We ran r2SCAN+rVV10 on Hg3ZnS4 in Pmn21 and found that its formation energy per atom is -0.39 eV/atom.
When the aluminum fluoride AlF3 in Im-3, cubic is calculated with r²SCAN, the bulk-to-shear modulus ratio is 0.77, the longitudinal sound velocity is 6.86 km/s, the speed of sound (transverse waves) is 4.73 km/s, the average acoustic velocity is 5.14 km/s, the characteristic Debye temperature Θ is 688 K and the amorphous limit of the lattice thermal conductivity is 1.8 W/m-K.
When TaW3 in Immm is calculated with PBEsol, the minimum optical phonon frequency ω_min at the Γ point (imaginary modes negative) is 147.2 cm^-1.
When intermetallic PrAuSn in P6_3mc, hexagonal is calculated with HSE06 (remark: 4f levels left out), the calculated band gap E_g is 0.00 eV.
When the magnesium antimonide Mg2Sb in I4/mmm, tetragonal is calculated with r²SCAN, the mean Bader basin volume V_Bader of Mg is 9.5 Å³ and the mean Bader basin volume V_Bader of Sb is 51.2 Å³.
We ran r²SCAN on intermetallic Ca3RhCu3 in C2/m, monoclinic and found that its average net Bader charge per Ca atom is 1.32 e, its average net Bader charge per Rh atom is -1.22 e and its average net Bader charge per Cu atom is -0.92 e.
When the molybdenum chromium silicide MoCrSi4 in P4/mmm, tetragonal is calculated with r²SCAN, the average net Bader charge per Mo atom is 0.12 e, the average net Bader charge per Cr atom is 0.41 e and the average net Bader charge per Si atom is -0.13 e.
When K2PtAs2 in Cmcm is calculated with r²SCAN, the cell volume per atom is 28.2 Å³/atom.
When CaNiVO(PO4)2 in Pnma, orthorhombic is calculated with r2SCAN+U, the Néel temperature T_N is 22 K, the mean-field ordering temperature is 84 K and the θ_CW is 64 K.
We ran PBEsol on the potassium sodium niobium oxide KNaNb2O6 in Pm, monoclinic (biaxially strained by -2.25% in the (001) plane, cell otherwise fixed) (remark: without LO-TO splitting) and found that its highest optical phonon frequency at Γ is 891 cm^-1.
We ran HSE06 on the nickel tin fluoride NiSn2F6 in P-3, trigonal and found that its maximum magnitude of the atomic-sphere moment μ(Ni) is 1.76 μ_B.
When NASICON-type AgSn2(PO4)3 is calculated with r²SCAN, the calculated direct band gap with SOC is 2.97 eV.